Simulation summary

Task: estimate the r2SCAN meta-GGA result for Ca5Cd3 (P4/mmm).
Answer: DOS at the Fermi level 0.76 per eV per atom

Q: What does r2SCAN meta-GGA give for the (001) surface of CaCu6As2 (P4/mmm)?
A: The surface energy σ is 0.6 J/m^2.

Q: What does r2SCAN meta-GGA give for fluorite-type copper dialuminide?
A: The average Bader volume of Cu is 28.4 Å³ and the average Bader volume of Al is 9.4 Å³.

Task: estimate the r2SCAN meta-GGA result for Cu2Mg3 (No. 148).
Answer: average Bader volume of Mg 7.7 Å³ and average Bader volume of Cu 32.0 Å³

Q: What does HSE06 hybrid DFT give for FeK3As2O6 (No. 164)?
A: The magnitude of the largest Fe magnetic moment within atomic spheres is 4.09 Bohr magnetons.

Task: estimate the r²SCAN+U result for MoLi5O5 (No. 12).
Answer: density-of-states mass of conduction electrons 3.8 m₀, conduction-band effective DOS at room temperature 1.8e+20 cm⁻³, energy offset of the next same-spin conduction band 0.44 eV, hole effective mass mh* 10 m₀, m*_DOS,h 15 m₀ and 300 K effective density of valence-band states NV 1.5e+21 cm⁻³

Q: What does r2SCAN meta-GGA give for Th2SbN2 (No. 139)?
A: The unscreened plasma frequency is 3.88 eV, the root-mean-square Fermi velocity is 8.60 ×10⁵ m/s, the λ × ρ0 is 28.3 ×10⁻¹⁶ Ω m², the smallest principal plasma frequency is 0.39 eV, the highest plasma frequency ωp in any direction is 4.74 eV and the product of bulk resistivity and mean free path (ρ0λ) along the optimal axis is 18.9 ×10⁻¹⁶ Ω m².

Q: What does DFT-LDA give for Pb3Pt2 (No. 164)?
A: The bulk modulus B is 90 GPa.

Task: estimate the r2SCAN meta-GGA result for CuMnGaS3 (Cm).
Answer: total magnetic moment per atom 0.0 Bohr magnetons per atom

Q: What does r2SCAN meta-GGA give for the (100) facet of Ga4CoSr (No. 51) (terminated by half a layer of Ga over Ga and SrCoGa)?
A: The average surface stress (fxx + fyy)/2 (positive in tension) is -0.5 N/m.

Q: What does r²SCAN+rVV10 give for Ca2As (No. 139)?
A: The number of electrons per f.u. not assigned to any atom is 0.41.

Q: What does r²SCAN+rVV10 give for K2PuCl5 (Pnma)?
A: The Pugh's ductility index (B/G) is 1.78, the longitudinal sound velocity vL is 3.30 km s⁻¹, the transverse sound velocity is 1.87 km s⁻¹, the average elastic wave velocity vm is 2.08 km s⁻¹, the Debye characteristic temperature is 207 K and the theoretical minimum κL is 0.44 W/m-K.

Q: What does r²SCAN+rVV10 give for C5H13NO (P212121)?
A: The oxygen electric field gradient (Vzz) is 15.7 ×10²¹ V/m², the electric field gradient asymmetry η at the oxygen nucleus is 0.92, the absolute value of the nuclear quadrupole coupling constant of oxygen is 9.69 MHz, the frequency of the uppermost O NQR line is 2.60 MHz, the nitrogen electric field gradient (Vzz) is -7.67 ×10²¹ V/m² and the electric field gradient asymmetry η at the nitrogen nucleus is 0.35.

Q: What does HSE06 hybrid DFT give for NpGaBr4 (No. 74)?
A: The calculated band gap is 3.0 eV.

Task: estimate the r2SCAN meta-GGA result for AlPd6Mg3 (No. 11).
Answer: formation energy from the elements -0.7 eV per atom

Task: estimate the r²SCAN+rVV10 result for SnRh2Ba2Si (No. 99).
Answer: bulk modulus B 31 GPa

Task: estimate the Meep, on r²SCAN+rVV10 with the gap of HSE06 result for chalcopyrite AgAlSe2 (I-42d) (gap: HSE06, wavelength: 193, period: 100, width: 30, height: 250).
Answer: wire-grid extinction ratio (ER) at λ = 193 nm 53.5 dB and wire-grid polarizer transmittance at 193 nm 11 %

Task: estimate the r2SCAN meta-GGA result for NbV2W3Mo6 (Cmmm).
Answer: 400–700 nm absorption cross section per volume of a sphere in water in the small-particle limit 10 μm²/μm³ and 700–1350 nm absorption cross section per volume of a sphere in water in the small-particle limit 3.8 μm²/μm³

Task: estimate the PBEsol+DMFT at 600 K with a fixed double counting result for Ti5O2 (No. 15).
Answer: DMFT magnetic-ion character of the band-edge states (lesser of the two edge values, 0 if there is no gap or a broad band defines it) 0.00 %

Q: What does r²SCAN+rVV10 give for P63/mmc MoTe2(0001) on I-42d CuAlS2(101)?
A: The W_sep is 0.27 J/m^2, the minimum distance across the interface d_min is 2.64 angstrom and the interfacial dipole is -0.44 eV.

Q: What does r2SCAN meta-GGA give for Rh2TiZrSb2 (No. 6)?
A: The energy above the convex hull is 12 meV/atom, the cohesive energy per atom is 5.42 eV per atom, the calculated density is 8.18 g/cm³ and the formation enthalpy with spin-orbit coupling is -1.024 eV per atom.

Q: What does r2SCAN meta-GGA give for Al2Fe3V (No. 65)?
A: The calculated density is 6.30 g/cm³.

Task: estimate the HSE06 hybrid DFT result for ZnSeO3 (Pnma).
Answer: total magnetic moment per atom 0.0 Bohr magnetons per atom

Task: estimate the r2SCAN meta-GGA result for Co8Fe (No. 139).
Answer: calculated density 8.77 g/cm³, cohesive energy per atom 4.77 eV per atom and density of states at the Fermi energy 0.83 per eV per atom

Q: What does r2SCAN meta-GGA give for Pt4CsO8 (No. 166)?
A: The Cs 5p orbital occupancy per atom is 6.0, the mean energy of the filled cesium 5p states measured from the Fermi level is -9.28 eV, the Pt 5d orbital occupancy per atom is 7.8, the mean energy of the filled platinum 5d states measured from the Fermi level is -5.23 eV, the O 2p orbital occupancy per atom is 4.8 and the mean energy of the filled oxygen 2p states measured from the Fermi level is -5.98 eV.

Task: estimate the HSE06 hybrid DFT result for K2TiTeS2 (Cmcm).
Answer: calculated band gap 1.4 eV

Q: What does Boltzmann equation in r²SCAN give for Mg2TeO5 (No. 63) (temperature: 300)?
A: The κl,avg at room temperature (r²SCAN) is 7.04 W/m-K, the worst-direction phonon thermal conductivity kph at room temperature (Boltzmann transport, r2SCAN) is 5.78 W/m-K, the κph anisotropy ratio (max/min, 300 K, r2SCAN-BTE) is 1.34, the r2SCAN Boltzmann-equation mean phonon linewidth relative to frequency at room temperature is 3.32 % and the fraction of the phonon thermal conductivity carried by interband tunneling at room temperature (r2SCAN BTE) is 7.65 %.

Task: estimate the r²SCAN+rVV10 result for PaPbCl6 (No. 12).
Answer: 300 K effective density of valence-band states NV 2.7e+21 cm⁻³, VB1–VB2 splitting in the spin channel of the VBM 2.55 eV and splitting between the highest spin-up and highest spin-down valence states 2.53 eV

Q: What does HSE06 hybrid DFT give for C18H16O4S2 (No. 2)?
A: The calculated Eg^dir is 1.75 eV and the calculated E_gap with SO coupling is 1.63 eV.

Task: estimate the r2SCAN meta-GGA result for Ir3RuCa2Ba6O18 (No. 8).
Answer: volume per atom 15 Å³/atom

Task: estimate the r2SCAN meta-GGA result for Pt4Ta3C (No. 6).
Answer: total magnetic moment per atom 0.0 Bohr magnetons per atom

Q: What does r²SCAN+rVV10 shifted to the HSE06 gap give for AlPS4 (aluminum thiophosphate) (No. 112)?
A: The static refractive index n(0) is 2.12, the clamped-ion dielectric permittivity ε(∞) is 4.48, the real refractive index (589 nm) is 2.18, the Δn(λ → ∞) is 0.056, the birefringence (λ = 589 nm) is 0.056 and the Abbe number Vd is 24.